First-principles data

tetragonal strontium carbide, (110)-oriented surface, 8.7 Å thick layer by HSE06@PBE → calculated bandgap energy 3.0 eV
Ni(OH)3 (space group C2) by r2SCAN+U+rVV10 → cell volume per atom 7 Å³/atom
B2 AuZn, (001) plane strained biaxially by +0.8% by PBE+SOC → density of states within about 0.2 eV of the Fermi energy 0.229 states/eV per atom, avg. Fermi velocity vF 14.55 10⁵ m/s
InNbP2Br2 (space group Pm), sheet, 2 layers by SevenNet-0+D3(BJ) (machine-learned potential) → cleaving energy 0.3 J/m^2
HgHf(BO3)2 (space group R-3) by hybrid DFT (HSE06) → calculated bandgap energy 4.0 eV
Rb3LuGe3O9 (space group Pna21) by DFT (r2SCAN) → enthalpy of formation -2.2 eV per atom
lithium copper sulfide (LiCuS) (space group Ibam, no. 72) by r2SCAN+rVV10 → enthalpy of formation -0.8 eV per atom
fcc copper, (001) plane strained biaxially by +2.25% by RPBE → ρ0λ within the basal plane 6.922 10⁻¹⁶ Ω m², ρλ figure of merit for c-axis transport 7.099 10⁻¹⁶ Ω m², total energy per atom referenced to zero strain 1.613 meV/atom, mean in-plane stress σ∥ (positive = tensile) 0.912 GPa
elpasolite (NH4)2NaCrF6, start: r²SCAN by G0W0@r2SCAN → r2SCAN+G0W0 band gap 6.95 eV, minimum direct quasiparticle gap within a single spin channel (G_0W_0, r²SCAN starting point) 6.95 eV, spin splitting of the conduction band edge (r2SCAN+G0W0) 0.92 eV, quasiparticle spin splitting of the VB edge in r²SCAN-based G_0W_0 3.28 eV
rubidium palladium hydride (RbPdH3) (space group I4/mcm, no. 140) by DFT (r2SCAN) → cell volume per atom 14 Å³/atom
alpha-gallium germanium telluride, sheet, 2L by DFT (LDA) → cleaving energy 0.2 J/m^2
EuZnSiS4 (space group Ama2) by DFT-PBE → highest magnetic moment on any atom 6.84 μ_B, magnetisation μ0M 0.51 T, lowest energy among non-FM spin configurations, referenced to FM 0.0 meV per magnetic atom